Simulation summary

Crystal  Symmetry  System  Method  Result  observed
wurtzite BeO  P63mc  at 10 GPa  LDA  calculated energy gap 8.5 eV  BeO (P63mc) at ambient pressure: band gap 10.59 eV (ground-state structure, not zinc-blende; at Γ)
hexagonal WC  P-6m2  -  r²SCAN  lowest ω_opt(Γ) (< 0 if imaginary) 568.7 cm⁻¹  -
WSe2:Nb ([Nb] = 10^20.7 cm⁻³, growth temperature 1100 °C, anion share 0.6)  -  -  VASP (PBEsol with hybrid band edges)  base-10 logarithm of the hole concentration per cm³ 20.70; acceptor ionization energy 0.139 eV; log10 of the solubility limit in cm⁻³ 20.86; dopant supersaturation -0.107 eV  -
ZnSiTe3  C2/m  -  vdW-DF3-opt2  magnetization M 0.0 μB/atom  -
intermetallic HfRhSn  P-62c  -  r²SCAN  theoretical density 11.88 g cm⁻³; E_hull (compound itself excluded from the hull) -79 meV/atom; atomisation energy per atom 5.79 eV per atom; DOS at EF 0.38 per eV per atom  -
thallium scandium selenide (TlScSe2)  R-3m  -  r2SCAN+rVV10  magnetization M 0.0 μB/atom  -
cesium thallium iodide (CsTlI2)  P4/mmm  -  r2SCAN+rVV10  volume per atom 42 A^3/atom  -
alpha-germanium(II) telluride  R3m  -  HSE  calculated energy gap 0.8 eV  optical gap 0.5 eV
Hf2MoB2  Cmmm  -  GGA-PBEsol  ω_log 21.4 meV; defect-free London length λL 40 nm; intrinsic coherence length ξ0 1103 nm; twice the first moment of the Eliashberg function α²F(ω) 375 meV²  -
magnesium metagermanate  R-3c  -  GGA-PBEsol  theoretical density 4.443 g cm⁻³; average nearest-neighbor distance 1.791 Å; a 5.128 Å; c lattice constant 14.27 Å; average distance from the Ge site to its 3 nearest neighbors 1.719 Å  MgGeO3 (ilmenite, R-3): density 4.97 g/cm³
MnAlSb2O6  P-1  -  r2SCAN+rVV10  theoretical density 4.91 g cm⁻³; atomisation energy per atom 5.06 eV per atom  -
ScSF  P4/nmm  non-spin-polarized  GGA-PBE  theoretical density 3.81 g cm⁻³; atomisation energy per atom 5.47 eV per atom  -